{"formula": "hexagonal BiRb3", "sg": "P63/mmc", "case": "free holes", "xc": "r2SCAN + SOC", "remark": "The undoped crystal's own electrons and holes change the coefficient by 10 μV/K or more up to 10²⁰ per cm³ at 300 K, up to 10²¹ at 600 K and up to 10²¹ at 900 K, and the second set's often at heavier doping and lower temperature too. Those values, of which some even have their sign reversed, hang on the overlap, and on giving electrons and holes the same relaxation time. r2SCAN can close a real gap. HSE06 gives these bands no gap", "600 K Seebeck coefficient when doped to 1e+18 carriers per cubic centimeter [μV K⁻¹]": -69, "600 K Seebeck coefficient when doped to 1e+19 carriers per cubic centimeter [μV K⁻¹]": -67, "600 K Seebeck coefficient when doped to 1e+20 carriers per cubic centimeter [μV K⁻¹]": -17, "600 K Seebeck coefficient when doped to 1e+21 carriers per cubic centimeter [μV K⁻¹]": 140}
{"formula": "In2SnO5", "sg": "Cmcm", "case": "holes", "xc": "HSE06 + SOC", "600 K Seebeck coefficient when doped to 1e+18 carriers per cubic centimeter [μV K⁻¹]": 769, "600 K Seebeck coefficient when doped to 1e+19 carriers per cubic centimeter [μV K⁻¹]": 571, "600 K Seebeck coefficient when doped to 1e+20 carriers per cubic centimeter [μV K⁻¹]": 373, "600 K Seebeck coefficient when doped to 1e+21 carriers per cubic centimeter [μV K⁻¹]": 183}
{"formula": "strontium lanthanum aluminum oxide SrLaAlO4", "sg": "I4mm", "case": "CB electrons", "xc": "r2SCAN + SOC", "600 K Seebeck coefficient when doped to 1e+18 carriers per cubic centimeter [μV K⁻¹]": -538, "600 K Seebeck coefficient when doped to 1e+19 carriers per cubic centimeter [μV K⁻¹]": -341, "600 K Seebeck coefficient when doped to 1e+20 carriers per cubic centimeter [μV K⁻¹]": -159, "600 K Seebeck coefficient when doped to 1e+21 carriers per cubic centimeter [μV K⁻¹]": -46}
{"formula": "barium aluminum hydride Ba2AlH7", "sg": "C2/c", "case": "free holes", "xc": "r2SCAN + SOC", "600 K Seebeck coefficient when doped to 1e+18 carriers per cubic centimeter [μV K⁻¹]": 733, "600 K Seebeck coefficient when doped to 1e+19 carriers per cubic centimeter [μV K⁻¹]": 535, "600 K Seebeck coefficient when doped to 1e+20 carriers per cubic centimeter [μV K⁻¹]": 337, "600 K Seebeck coefficient when doped to 1e+21 carriers per cubic centimeter [μV K⁻¹]": 145}
{"formula": "silver cadmium gallium telluride AgCdGaTe3", "sg": "Cm", "case": "free holes", "xc": "HSE06 + SOC", "600 K Seebeck coefficient when doped to 1e+18 carriers per cubic centimeter [μV K⁻¹]": 518, "600 K Seebeck coefficient when doped to 1e+19 carriers per cubic centimeter [μV K⁻¹]": 328, "600 K Seebeck coefficient when doped to 1e+20 carriers per cubic centimeter [μV K⁻¹]": 164, "600 K Seebeck coefficient when doped to 1e+21 carriers per cubic centimeter [μV K⁻¹]": 50}
{"formula": "rock-salt ErSb", "sg": "Fm-3m", "case": "holes", "xc": "r2SCAN + SOC", "remark": "The undoped crystal's own electrons and holes change the coefficient by 10 μV/K or more up to 10²¹ per cm³ at 300 K, up to 10²¹ at 600 K and up to 10²¹ at 900 K, and the second set's often at heavier doping and lower temperature too. Those values, of which some even have their sign reversed, hang on the overlap, and on giving electrons and holes the same relaxation time. r2SCAN can close a real gap. In the DFT code and without spin-orbit coupling, HSE06 gives these bands no gap", "600 K Seebeck coefficient when doped to 1e+18 carriers per cubic centimeter [μV K⁻¹]": -13, "600 K Seebeck coefficient when doped to 1e+19 carriers per cubic centimeter [μV K⁻¹]": -13, "600 K Seebeck coefficient when doped to 1e+20 carriers per cubic centimeter [μV K⁻¹]": -12, "600 K Seebeck coefficient when doped to 1e+21 carriers per cubic centimeter [μV K⁻¹]": 5}
{"formula": "yttrium scandium aluminum oxide Y2ScAlO6", "sg": "P21/c", "case": "CB electrons", "xc": "r2SCAN + SOC", "600 K Seebeck coefficient when doped to 1e+18 carriers per cubic centimeter [μV K⁻¹]": -638, "600 K Seebeck coefficient when doped to 1e+19 carriers per cubic centimeter [μV K⁻¹]": -441, "600 K Seebeck coefficient when doped to 1e+20 carriers per cubic centimeter [μV K⁻¹]": -248, "600 K Seebeck coefficient when doped to 1e+21 carriers per cubic centimeter [μV K⁻¹]": -90}
{"formula": "rhombohedral BiBa2SbO6", "case": "free holes", "xc": "HSE06 + SOC", "600 K Seebeck coefficient when doped to 1e+18 carriers per cubic centimeter [μV K⁻¹]": 695, "600 K Seebeck coefficient when doped to 1e+19 carriers per cubic centimeter [μV K⁻¹]": 497, "600 K Seebeck coefficient when doped to 1e+20 carriers per cubic centimeter [μV K⁻¹]": 300, "600 K Seebeck coefficient when doped to 1e+21 carriers per cubic centimeter [μV K⁻¹]": 110}
{"formula": "HfS2", "sg": "Fd-3m", "case": "electrons", "xc": "HSE06 + SOC", "600 K Seebeck coefficient when doped to 1e+18 carriers per cubic centimeter [μV K⁻¹]": -515, "600 K Seebeck coefficient when doped to 1e+19 carriers per cubic centimeter [μV K⁻¹]": -319, "600 K Seebeck coefficient when doped to 1e+20 carriers per cubic centimeter [μV K⁻¹]": -144, "600 K Seebeck coefficient when doped to 1e+21 carriers per cubic centimeter [μV K⁻¹]": -48}
{"formula": "ZrOSe", "sg": "P213", "case": "CB electrons", "xc": "HSE06 + SOC", "600 K Seebeck coefficient when doped to 1e+18 carriers per cubic centimeter [μV K⁻¹]": -724, "600 K Seebeck coefficient when doped to 1e+19 carriers per cubic centimeter [μV K⁻¹]": -526, "600 K Seebeck coefficient when doped to 1e+20 carriers per cubic centimeter [μV K⁻¹]": -329, "600 K Seebeck coefficient when doped to 1e+21 carriers per cubic centimeter [μV K⁻¹]": -144}
{"formula": "CaC2O4", "sg": "Pmna", "case": "electrons", "xc": "HSE06 + SOC", "600 K Seebeck coefficient when doped to 1e+18 carriers per cubic centimeter [μV K⁻¹]": -776, "600 K Seebeck coefficient when doped to 1e+19 carriers per cubic centimeter [μV K⁻¹]": -578, "600 K Seebeck coefficient when doped to 1e+20 carriers per cubic centimeter [μV K⁻¹]": -379, "600 K Seebeck coefficient when doped to 1e+21 carriers per cubic centimeter [μV K⁻¹]": -178}
{"formula": "Mo2TeSe2S", "sg": "P3m1", "case": "CB electrons", "xc": "HSE06 + SOC", "600 K Seebeck coefficient when doped to 1e+18 carriers per cubic centimeter [μV K⁻¹]": 16, "600 K Seebeck coefficient when doped to 1e+19 carriers per cubic centimeter [μV K⁻¹]": 15, "600 K Seebeck coefficient when doped to 1e+21 carriers per cubic centimeter [μV K⁻¹]": -10}
{"formula": "intermetallic HfRuIrAl", "sg": "F-43m", "case": "CB electrons", "xc": "HSE06 + SOC", "600 K Seebeck coefficient when doped to 1e+18 carriers per cubic centimeter [μV K⁻¹]": -301, "600 K Seebeck coefficient when doped to 1e+19 carriers per cubic centimeter [μV K⁻¹]": -478, "600 K Seebeck coefficient when doped to 1e+20 carriers per cubic centimeter [μV K⁻¹]": -290, "600 K Seebeck coefficient when doped to 1e+21 carriers per cubic centimeter [μV K⁻¹]": -105}
{"formula": "Sb3O4Cl", "sg": "P2/c", "case": "CB electrons", "xc": "HSE06 + SOC", "600 K Seebeck coefficient when doped to 1e+18 carriers per cubic centimeter [μV K⁻¹]": -684, "600 K Seebeck coefficient when doped to 1e+19 carriers per cubic centimeter [μV K⁻¹]": -486, "600 K Seebeck coefficient when doped to 1e+20 carriers per cubic centimeter [μV K⁻¹]": -292, "600 K Seebeck coefficient when doped to 1e+21 carriers per cubic centimeter [μV K⁻¹]": -132}
{"formula": "Mg2Ba2As2O", "sg": "C2/m", "case": "free holes", "xc": "HSE06 + SOC", "600 K Seebeck coefficient when doped to 1e+18 carriers per cubic centimeter [μV K⁻¹]": 684, "600 K Seebeck coefficient when doped to 1e+19 carriers per cubic centimeter [μV K⁻¹]": 486, "600 K Seebeck coefficient when doped to 1e+20 carriers per cubic centimeter [μV K⁻¹]": 290, "600 K Seebeck coefficient when doped to 1e+21 carriers per cubic centimeter [μV K⁻¹]": 111}
{"formula": "CuGaS2O8", "sg": "C2/m", "case": "free holes", "xc": "HSE06 + SOC", "remark": "The holes are so heavy that they may hop rather than move in bands, which the calculation assumes", "600 K Seebeck coefficient when doped to 1e+18 carriers per cubic centimeter [μV K⁻¹]": 819, "600 K Seebeck coefficient when doped to 1e+19 carriers per cubic centimeter [μV K⁻¹]": 621, "600 K Seebeck coefficient when doped to 1e+20 carriers per cubic centimeter [μV K⁻¹]": 422, "600 K Seebeck coefficient when doped to 1e+21 carriers per cubic centimeter [μV K⁻¹]": 219}
{"formula": "bismuth niobium oxide Bi3NbO7", "sg": "C2221", "case": "free holes", "xc": "r2SCAN + SOC", "600 K Seebeck coefficient when doped to 1e+18 carriers per cubic centimeter [μV K⁻¹]": 765, "600 K Seebeck coefficient when doped to 1e+19 carriers per cubic centimeter [μV K⁻¹]": 567, "600 K Seebeck coefficient when doped to 1e+20 carriers per cubic centimeter [μV K⁻¹]": 369, "600 K Seebeck coefficient when doped to 1e+21 carriers per cubic centimeter [μV K⁻¹]": 173}
{"formula": "Ba2BiVO6", "sg": "Cmc21", "case": "electrons", "xc": "r2SCAN + SOC", "600 K Seebeck coefficient when doped to 1e+18 carriers per cubic centimeter [μV K⁻¹]": -653, "600 K Seebeck coefficient when doped to 1e+19 carriers per cubic centimeter [μV K⁻¹]": -455, "600 K Seebeck coefficient when doped to 1e+20 carriers per cubic centimeter [μV K⁻¹]": -256, "600 K Seebeck coefficient when doped to 1e+21 carriers per cubic centimeter [μV K⁻¹]": -52}
{"formula": "rubidium calcium bromide Rb4CaBr6", "sg": "R-3c", "case": "free holes", "xc": "HSE06 + SOC", "remark": "The holes are so heavy that they may hop rather than move in bands, which the calculation assumes", "600 K Seebeck coefficient when doped to 1e+18 carriers per cubic centimeter [μV K⁻¹]": 726, "600 K Seebeck coefficient when doped to 1e+19 carriers per cubic centimeter [μV K⁻¹]": 528, "600 K Seebeck coefficient when doped to 1e+20 carriers per cubic centimeter [μV K⁻¹]": 331, "600 K Seebeck coefficient when doped to 1e+21 carriers per cubic centimeter [μV K⁻¹]": 148}
{"formula": "Ag2SiSe3", "sg": "P21/c", "case": "CB electrons", "xc": "HSE06 + SOC", "600 K Seebeck coefficient when doped to 1e+18 carriers per cubic centimeter [μV K⁻¹]": -366, "600 K Seebeck coefficient when doped to 1e+19 carriers per cubic centimeter [μV K⁻¹]": -180, "600 K Seebeck coefficient when doped to 1e+20 carriers per cubic centimeter [μV K⁻¹]": -60}
{"formula": "RhSi", "sg": "P21/c", "case": "electrons", "xc": "r2SCAN + SOC", "remark": "The undoped crystal's own electrons and holes change the coefficient by 10 μV/K or more up to 10²¹ per cm³ at 300 K, up to 10²¹ at 600 K and up to 10²¹ at 900 K, and the second set's often at heavier doping and lower temperature too. Those values hang on the overlap, and on giving electrons and holes the same relaxation time. HSE06 gives these bands no gap", "600 K Seebeck coefficient when doped to 1e+18 carriers per cubic centimeter [μV K⁻¹]": -14, "600 K Seebeck coefficient when doped to 1e+19 carriers per cubic centimeter [μV K⁻¹]": -15, "600 K Seebeck coefficient when doped to 1e+20 carriers per cubic centimeter [μV K⁻¹]": -20, "600 K Seebeck coefficient when doped to 1e+21 carriers per cubic centimeter [μV K⁻¹]": -53}
{"formula": "indium phosphide InP5", "sg": "Pmc21", "case": "CB electrons", "xc": "r2SCAN + SOC", "remark": "The undoped crystal's own electrons and holes change the coefficient by 10 μV/K or more up to 10¹⁸ per cm³ at 600 K and up to 10¹⁹ at 900 K, and the second set's often at heavier doping and lower temperature too. Those values hang on the gap, and on giving electrons and holes the same relaxation time. r2SCAN usually makes a gap too narrow. HSE06 gives these bands a gap of 0.90 eV", "600 K Seebeck coefficient when doped to 1e+18 carriers per cubic centimeter [μV K⁻¹]": -541, "600 K Seebeck coefficient when doped to 1e+19 carriers per cubic centimeter [μV K⁻¹]": -380, "600 K Seebeck coefficient when doped to 1e+20 carriers per cubic centimeter [μV K⁻¹]": -204, "600 K Seebeck coefficient when doped to 1e+21 carriers per cubic centimeter [μV K⁻¹]": -100}
{"formula": "Sr3Al2N4", "sg": "Pnna", "case": "electrons", "xc": "HSE06 + SOC", "600 K Seebeck coefficient when doped to 1e+18 carriers per cubic centimeter [μV K⁻¹]": -451, "600 K Seebeck coefficient when doped to 1e+19 carriers per cubic centimeter [μV K⁻¹]": -257, "600 K Seebeck coefficient when doped to 1e+20 carriers per cubic centimeter [μV K⁻¹]": -97}
{"formula": "Cu2SrSiSe4", "sg": "I222", "case": "CB electrons", "xc": "r2SCAN + SOC", "remark": "The undoped crystal's own electrons and holes change the coefficient by 10 μV/K or more up to 10¹⁸ per cm³ at 900 K, and the second set's often at heavier doping and lower temperature too. Those values hang on the gap, and on giving electrons and holes the same relaxation time. r2SCAN usually makes a gap too narrow. HSE06 gives these bands a gap of 1.31 eV", "600 K Seebeck coefficient when doped to 1e+18 carriers per cubic centimeter [μV K⁻¹]": -463, "600 K Seebeck coefficient when doped to 1e+19 carriers per cubic centimeter [μV K⁻¹]": -271, "600 K Seebeck coefficient when doped to 1e+20 carriers per cubic centimeter [μV K⁻¹]": -106}
{"formula": "SrGaAsO", "sg": "P63mc", "case": "holes", "xc": "r2SCAN + SOC", "600 K Seebeck coefficient when doped to 1e+18 carriers per cubic centimeter [μV K⁻¹]": 531, "600 K Seebeck coefficient when doped to 1e+19 carriers per cubic centimeter [μV K⁻¹]": 338, "600 K Seebeck coefficient when doped to 1e+20 carriers per cubic centimeter [μV K⁻¹]": 181, "600 K Seebeck coefficient when doped to 1e+21 carriers per cubic centimeter [μV K⁻¹]": 75}
{"formula": "lead sulfide PbS", "sg": "Pnma", "case": "free holes", "xc": "r2SCAN + SOC", "remark": "The undoped crystal's own electrons and holes change the coefficient by 10 μV/K or more up to 10¹⁸ per cm³ at 900 K, and the second set's often at heavier doping and lower temperature too. Those values hang on the gap, and on giving electrons and holes the same relaxation time. r2SCAN usually makes a gap too narrow. HSE06 gives these bands a gap of 1.31 eV", "600 K Seebeck coefficient when doped to 1e+18 carriers per cubic centimeter [μV K⁻¹]": 589, "600 K Seebeck coefficient when doped to 1e+19 carriers per cubic centimeter [μV K⁻¹]": 394, "600 K Seebeck coefficient when doped to 1e+20 carriers per cubic centimeter [μV K⁻¹]": 218, "600 K Seebeck coefficient when doped to 1e+21 carriers per cubic centimeter [μV K⁻¹]": 107}
{"formula": "Sr3Lu2O6", "sg": "I4/mmm", "case": "holes", "xc": "HSE06 + SOC", "600 K Seebeck coefficient when doped to 1e+18 carriers per cubic centimeter [μV K⁻¹]": 722, "600 K Seebeck coefficient when doped to 1e+19 carriers per cubic centimeter [μV K⁻¹]": 524, "600 K Seebeck coefficient when doped to 1e+20 carriers per cubic centimeter [μV K⁻¹]": 331, "600 K Seebeck coefficient when doped to 1e+21 carriers per cubic centimeter [μV K⁻¹]": 169}
{"formula": "SnGeO3", "sg": "P21/c", "case": "free holes", "xc": "r2SCAN + SOC", "600 K Seebeck coefficient when doped to 1e+18 carriers per cubic centimeter [μV K⁻¹]": 664, "600 K Seebeck coefficient when doped to 1e+19 carriers per cubic centimeter [μV K⁻¹]": 466, "600 K Seebeck coefficient when doped to 1e+20 carriers per cubic centimeter [μV K⁻¹]": 271, "600 K Seebeck coefficient when doped to 1e+21 carriers per cubic centimeter [μV K⁻¹]": 96}
{"formula": "ZnCu2SiTeS3", "sg": "Cm", "case": "CB electrons", "xc": "r2SCAN + SOC", "600 K Seebeck coefficient when doped to 1e+18 carriers per cubic centimeter [μV K⁻¹]": -460, "600 K Seebeck coefficient when doped to 1e+19 carriers per cubic centimeter [μV K⁻¹]": -274, "600 K Seebeck coefficient when doped to 1e+20 carriers per cubic centimeter [μV K⁻¹]": -135, "600 K Seebeck coefficient when doped to 1e+21 carriers per cubic centimeter [μV K⁻¹]": -68}
{"formula": "SrV2F12", "sg": "P-4m2", "case": "electrons", "xc": "HSE06 + SOC", "remark": "The electrons are so heavy that they may hop rather than move in bands, which the calculation assumes", "600 K Seebeck coefficient when doped to 1e+18 carriers per cubic centimeter [μV K⁻¹]": -820, "600 K Seebeck coefficient when doped to 1e+19 carriers per cubic centimeter [μV K⁻¹]": -622, "600 K Seebeck coefficient when doped to 1e+20 carriers per cubic centimeter [μV K⁻¹]": -424, "600 K Seebeck coefficient when doped to 1e+21 carriers per cubic centimeter [μV K⁻¹]": -229}
{"formula": "zirconium ruthenium palladium antimonide Zr2RuPdSb2", "sg": "I-42d", "case": "free holes", "xc": "HSE06 + SOC", "600 K Seebeck coefficient when doped to 1e+18 carriers per cubic centimeter [μV K⁻¹]": 665, "600 K Seebeck coefficient when doped to 1e+19 carriers per cubic centimeter [μV K⁻¹]": 468, "600 K Seebeck coefficient when doped to 1e+20 carriers per cubic centimeter [μV K⁻¹]": 283, "600 K Seebeck coefficient when doped to 1e+21 carriers per cubic centimeter [μV K⁻¹]": 152}
{"formula": "Mg2SnGeN4", "sg": "Pmn21", "case": "holes", "xc": "r2SCAN + SOC", "600 K Seebeck coefficient when doped to 1e+18 carriers per cubic centimeter [μV K⁻¹]": 785, "600 K Seebeck coefficient when doped to 1e+19 carriers per cubic centimeter [μV K⁻¹]": 587, "600 K Seebeck coefficient when doped to 1e+20 carriers per cubic centimeter [μV K⁻¹]": 390, "600 K Seebeck coefficient when doped to 1e+21 carriers per cubic centimeter [μV K⁻¹]": 201}